With HSE06 + spin-orbit coupling, we obtain for hole carriers in FeMnTaGe in F-43m a maximum PF/τ at room temperature with a Seebeck coefficient of at least 100 μV/K in magnitude of 9.7 ×10¹⁰ W/(m K² s). With r2SCAN shifted to the HSE06 gap, we obtain for PtAc3O6 in P2/m a static index of refraction (electronic only) of 2.25, a clamped-ion dielectric permittivity ε(∞) of 5.05, a n at 589 nm of 2.05, a long-wavelength Δn of 0.375, an optical anisotropy Δn (589 nm) of 0.261 and a direct absorption onset at α = 1 μm⁻¹ of 1.65 eV. With DFT (r2SCAN), we obtain for FeMnN2 in I-42d a Mn atomic magnetic moment μ(Mn) of -2.50 μB, a Fe atomic magnetic moment μ(Fe) of 3.21 μB and a N atomic magnetic moment μ(N) of 0.19 μB. Calculations on CaRuN3 in P2/m with DFT (r2SCAN) yield a resistivity × MFP, worst axis of 35.9 ×10⁻¹⁶ Ω m². With DFT (r2SCAN), we obtain for Ru7Sr2O18 in P-1 a volume of 12 Å^3/atom. With DFT (r2SCAN), we obtain for Cu3Pt2Sc4 in P-3m1 a 400–700 nm absorption cross section per volume of a sphere in water in the small-particle limit of 25 μm²/μm³ and a 700–1350 nm absorption cross section per volume of a sphere in water in the small-particle limit of 4.9 μm²/μm³. Calculations on Fe4(PO4)3 in C2/c with r2SCAN+U yield an electron effective mass along the c axis of 19 m_e. Calculations on skutterudite IrAs3(110) on zinc-blende AlSb(110) with r2SCAN+rVV10 yield an ideal work of separation of 1.69 J m⁻², a d_min (film–substrate) of 2.51 Å and an interface dipole barrier of -0.209 eV. With hybrid DFT (HSE06), we obtain for NiCs2BrCl5 in I4mm (+2.4% biaxial strain parallel to (001)) a calculated E_gap of 1.7 eV. Calculations on the Y-C pair (Y_Al–C_N) in wurtzite aluminum nitride in P63mc with hybrid DFT (HSE06) (remark: C_N–Y_Al(+4) may not be converged; C_N(+4) may not be converged) yield an association energy (energy released on pairing) for C_N (q = +4) + Y_Al (q = 0) ⇌ (C_N–Y_Al) (q = +4) of 1.39 eV. Calculations on Fe2CaSi2 in I4/mmm with HSE12 yield a D(E) averaged from about 0.2 eV below to about 0.2 eV above E_F of 0.305 states/eV per atom, a spin polarization ratio near the Fermi energy of -22.62 % and a maximum local spin moment of 3.199 μB. Calculations on Fe2Ta in P63/mmc with HSE06, corrected for spin-orbit coupling yield an E_f of 0.0 eV per atom. As measured, it has a formation enthalpy of -57.8 kJ/mol. With r2SCAN+rVV10, we obtain for Rb2P2S6 in Immm a Pugh ratio (K/G) of 1.73, a speed of sound (longitudinal) of 3.11 km/s, a transverse acoustic velocity of 1.78 km/s, a v_m of 1.98 km/s, a Debye temperature of 197 K and a κ_L,min of 0.42 W/m-K. With hybrid DFT (HSE06), we obtain for the F-C pair (F_C–C_Si) in 4H-silicon carbide (remark: shallow levels aren't counted) a highest stable q of 3 e and a lowest stable q of -3 e. With DFT (r2SCAN), we obtain for In2CuSc3 in P4/mmm a slope of ln(magnetic moment) vs. ln(volume) of 0.59 and a bulk modulus of 78.8 GPa. Calculations on ScK3Si2O7 in P63/mmc (300 K) with DFT (r2SCAN) yield a median group velocity v_g of the heat carriers of 2.9 km/s.